Calculated properties

We ran rigid-ion Morse (force field) on Ba$_{2}$O$_{6}$SnTi in P4/mmm and found that its volume of the conventional unit cell is 134.2 Å³ and its number of atoms in the cell is 10.
We ran GGA-PBEsol on Ge$_{2}$PbSi$_{8}$Sn in P1 (remark: doubtful: it relaxed to a cell whose proportions differ from the given one's by over 8%) and found that its cell volume V is 273.2 Å³ and its number of atoms in the cell is 12.
We ran GGA-PBEsol on N$_{2}$NbZr in P4/mmm and found that its unit cell volume (Z = 1) is 44.54 Å³.
We ran r²SCAN on HfIr3Zn2 in Cmmm and found that its volume of the unit cell is 354.2 Å³, its number of formula units Z is 4 and its volume per atom is 14.76 Å³.
When Li4TiO4 in P-43m is calculated with r²SCAN, the unit-cell volume (Z = 1) is 85.05 Å³ and the volume per atom is 9.450 Å³.
When lithium metagermanate (Li$_{2}$GeO$_{3}$) in C2/m is calculated with r2SCAN0, the cell volume is 195.8 Å³ and the number of atoms in the cell is 24.
When Ga$_{2}$Se$_{2}$Te$_{3}$ in C2/m is calculated with r2SCAN+D3(BJ), the unit cell volume is 408.3 Å³ and the number of formula units Z is 2.
When Li$_{2}$MnO$_{2}$ in I4/mmm is calculated with r²SCAN, the unit cell volume (10 atoms) is 85.70 Å³.
When zinc orthosilicate (Zn$_{2}$SiO$_{4}$) in Fd-3m is calculated with AM05, the cell volume V is 541.5 Å³ and the number of atoms in the cell is 56.
We ran r²SCAN on Co$_{3}$Ni$_{2}$Pd in P4/mmm and found that its unit-cell volume is 69.08 Å³ and its number of formula units Z is 1.
We ran HSE on vanadium metal (V) in Fd-3m and found that its conventional cell volume (24 atoms) is 319.2 Å³.
When CrRaSe$_{3}$ in Pnma is calculated with GGA-PBEsol, the unit cell volume (20 atoms) is 488.0 Å³.
When PbSi in I-4m2 is calculated with GGA-PBEsol, the cell volume V is 97.22 Å³, the number of formula units Z is 2 and the volume per atom is 24.30 Å³.
When GeSiC2 in P-6m2 is calculated with revPBE+D3(BJ), the cell volume is 55.99 Å³, the number of formula units Z is 1 and the volume per atom is 14.00 Å³.
We ran r2SCAN+rVV10 on RbF·H2O in Cm and found that its unit cell volume (Z = 2) is 140.7 Å³.
We ran r²SCAN on AgCs$_{2}$F$_{6}$Ga in Fm-3m and found that its conventional cell volume (40 atoms) is 680.0 Å³ and its volume per atom is 17.00 Å³.